Calculated properties

With r2SCAN meta-GGA, we obtain for Mg(CN)2 (P-3m1) a formation energy of 0.12 eV/atom.